Simulation summary

YSc$_{11}$ in #191 by r²SCAN → energy above the hull (EAH) 65 meV atom⁻¹, cohesive energy (E$_{coh}$) 3.97 eV/atom, total density of states (TDOS) at E$_{F}$ 1.04 per eV per atom, γ$_{bare}$ 29.4 mJ/(mol K²), mass density 3.12 g/cm³
Sr2CrO3Br in P4/nmm by r2SCAN+U+rVV10 → isochoric heat capacity C$_{V}$ at T = 50 K 33.6 J/(mol K), isochoric heat capacity C$_{V}$ at T = 100 K 79.8 J/(mol K), isochoric heat capacity C$_{V}$ at T = 200 K 127.4 J/(mol K), isochoric heat capacity C$_{V}$ at T = 298 K 147.7 J/(mol K), isochoric heat capacity C$_{V}$ at T = 600 K 166.6 J/(mol K), isochoric heat capacity C$_{V}$ at T = 1000 K 171.5 J/(mol K)
Pd$_{4}$S in #114 by PBEsol+DMFT → Sommerfeld coefficient γ 6.330 mJ/(mol K²)
ScTiCo$_{2}$ in #123 by r²SCAN → energy above the hull (EAH) 33 meV atom⁻¹, cohesive energy (E$_{coh}$) 4.89 eV/atom, total density of states (TDOS) at E$_{F}$ 0.40 per eV per atom, γ$_{bare}$ 3.76 mJ/(mol K²), mass density 6.10 g/cm³
La$_{3}$Mg$_{7}$Cu$_{4}$ in #12 by r²SCAN → energy above the hull (EAH) 57 meV atom⁻¹, cohesive energy (E$_{coh}$) 2.92 eV/atom, total density of states (TDOS) at E$_{F}$ 0.71 per eV per atom, γ$_{bare}$ 23.4 mJ/(mol K²), mass density 4.44 g/cm³
CuSn$_{3}$As$_{4}$ in #31 by r2SCAN+rVV10 → energy above the hull (EAH) 68 meV atom⁻¹, cohesive energy (E$_{coh}$) 3.37 eV/atom, total density of states (TDOS) at E$_{F}$ 0.28 per eV per atom, γ$_{bare}$ 5.36 mJ/(mol K²), mass density 5.69 g/cm³, heat of formation with spin-orbit effects included -0.023 eV/atom
La$_{6}$PdAu$_{2}$N in #14 by r²SCAN → energy above the hull (EAH) 59 meV atom⁻¹, cohesive energy (E$_{coh}$) 4.75 eV/atom, total density of states (TDOS) at E$_{F}$ 0.77 per eV per atom, γ$_{bare}$ 18.1 mJ/(mol K²), mass density 7.88 g/cm³, heat of formation with spin-orbit effects included -0.828 eV/atom
Ti$_{2}$V$_{2}$Co in #139 by r²SCAN → energy above the hull (EAH) 18 meV atom⁻¹, cohesive energy (E$_{coh}$) 4.84 eV/atom, total density of states (TDOS) at E$_{F}$ 1.08 per eV per atom, γ$_{bare}$ 12.70 mJ/(mol K²), mass density 6.12 g/cm³
Ni$_{2}$SnSb in #187 by PBEsol+DMFT → Sommerfeld coefficient γ 6.324 mJ/(mol K²)
Co$_{2}$Pd$_{4}$As$_{3}$ in #38 by r²SCAN → energy above the hull (EAH) 49 meV atom⁻¹, cohesive energy (E$_{coh}$) 4.09 eV/atom, total density of states (TDOS) at E$_{F}$ 0.32 per eV per atom, γ$_{bare}$ 6.75 mJ/(mol K²), mass density 10.06 g/cm³
TiRu$_{4}$Si$_{3}$ in #141 by a learned potential, harmonic, on a structure that the potential relaxed and DFT didn't → MLIP ratio of the top to the bottom of the first phonon gap (1 if gapless) 1, zero-point energy from a machine-learned potential 46.6 meV atom⁻¹, vibrational entropy at 298 K from a machine-learning potential 187.2 J/(mol K)
ZrPtSi$_{3}$ in #10 by r²SCAN → energy above the hull (EAH) 76 meV atom⁻¹, cohesive energy (E$_{coh}$) 5.74 eV/atom, total density of states (TDOS) at E$_{F}$ 0.24 per eV per atom, γ$_{bare}$ 2.80 mJ/(mol K²), mass density 7.39 g/cm³, heat of formation with spin-orbit effects included -0.661 eV/atom
cubic MoC in Fm-3m by PBEsol+DMFT → Sommerfeld coefficient γ 3.048 mJ/(mol K²); vs experimental value: MoC (phase not stated): Sommerfeld coefficient = 4.4 mJ/(mol K²) (nearly stoichiometric, composition closest to 1:1)
TiF$_{4}$ in #14 by r2SCAN+rVV10 → isochoric heat capacity C$_{V}$ at T = 50 K 19.5 J/(mol K), isochoric heat capacity C$_{V}$ at T = 100 K 49.5 J/(mol K), isochoric heat capacity C$_{V}$ at T = 200 K 82.5 J/(mol K), isochoric heat capacity C$_{V}$ at T = 298 K 99.0 J/(mol K), isochoric heat capacity C$_{V}$ at T = 600 K 116.5 J/(mol K), isochoric heat capacity C$_{V}$ at T = 1000 K 121.5 J/(mol K); vs experimental value: TiF4 (amorphous): heat capacity = 114.27 J/(mol K) (298 K)
Cu$_{2}$MgSiS$_{4}$ in #31 by r²SCAN → 50 K vibrational entropy 21.6 J/(mol K), 100 K vibrational entropy 67.2 J/(mol K), 200 K vibrational entropy 152.8 J/(mol K), 298 K vibrational entropy 217.6 J/(mol K), 600 K vibrational entropy 347.2 J/(mol K), 1000 K vibrational entropy 446.4 J/(mol K)
GeNb3S6 in P63/mcm by r²SCAN → isochoric heat capacity C$_{V}$ at T = 50 K 42 J/(mol K), isochoric heat capacity C$_{V}$ at T = 100 K 108 J/(mol K), isochoric heat capacity C$_{V}$ at T = 200 K 190 J/(mol K), isochoric heat capacity C$_{V}$ at T = 298 K 219 J/(mol K), isochoric heat capacity C$_{V}$ at T = 600 K 241 J/(mol K), isochoric heat capacity C$_{V}$ at T = 1000 K 246 J/(mol K)
ZrPt$_{2}$Cu$_{2}$ in #12 by r²SCAN → energy above the hull (EAH) 102 meV atom⁻¹, cohesive energy (E$_{coh}$) 5.58 eV/atom, total density of states (TDOS) at E$_{F}$ 0.46 per eV per atom, γ$_{bare}$ 5.40 mJ/(mol K²), mass density 13.5 g/cm³, heat of formation with spin-orbit effects included -0.600 eV/atom
Ir$_{3}$PdAl$_{4}$ in #123 by r²SCAN → energy above the hull (EAH) 38 meV atom⁻¹, cohesive energy (E$_{coh}$) 5.95 eV/atom, total density of states (TDOS) at E$_{F}$ 0.27 per eV per atom, γ$_{bare}$ 5.20 mJ/(mol K²), mass density 12.06 g/cm³, heat of formation with spin-orbit effects included -0.949 eV/atom
Mn$_{3}$Mo in #71, -2.4% biaxial strain in the (001) plane, other dimensions held by PBEsol+DMFT → Sommerfeld coefficient γ 45.04 mJ/(mol K²)
BaAu2In5 in C2/m by r²SCAN → energy above the hull (EAH) 31 meV atom⁻¹, cohesive energy (E$_{coh}$) 3.08 eV/atom, total density of states (TDOS) at E$_{F}$ 0.34 per eV per atom, γ$_{bare}$ 6.40 mJ/(mol K²), mass density 8.94 g/cm³, heat of formation with spin-orbit effects included -0.480 eV/atom
Hf$_{3}$CoAl$_{3}$Ge$_{2}$ in #189 by r²SCAN → energy above the hull (EAH) 25 meV atom⁻¹, cohesive energy (E$_{coh}$) 5.29 eV/atom, total density of states (TDOS) at E$_{F}$ 0.37 per eV per atom, γ$_{bare}$ 7.92 mJ/(mol K²), mass density 9.19 g/cm³, heat of formation with spin-orbit effects included -0.590 eV/atom
Hf$_{2}$TaRh$_{5}$ in #55 by r²SCAN → energy above the hull (EAH) 0.0 meV atom⁻¹, cohesive energy (E$_{coh}$) 6.84 eV/atom, total density of states (TDOS) at E$_{F}$ 0.32 per eV per atom, γ$_{bare}$ 6.08 mJ/(mol K²), mass density 13.77 g/cm³, heat of formation with spin-orbit effects included -0.862 eV/atom
Zr$_{2}$N$_{2}$O in #139 by r²SCAN → softest optical mode frequency at q = 0 (negative if unstable) 169.0 1/cm, C$_{p}$ at 300 K 93.05 J/(mol K), S(298.15 K) 93.40 J/(mol K)
rhombohedral ScF$_{3}$ in #167 by r²SCAN → isochoric heat capacity C$_{V}$ at T = 50 K 18.4 J/(mol K), isochoric heat capacity C$_{V}$ at T = 100 K 43.2 J/(mol K), isochoric heat capacity C$_{V}$ at T = 200 K 70.8 J/(mol K), isochoric heat capacity C$_{V}$ at T = 298 K 83.6 J/(mol K), isochoric heat capacity C$_{V}$ at T = 600 K 95.2 J/(mol K), isochoric heat capacity C$_{V}$ at T = 1000 K 98.0 J/(mol K); vs experimental value: ScF3 (Pm-3m): heat capacity = 83.7 J/(mol K) (298.15 K)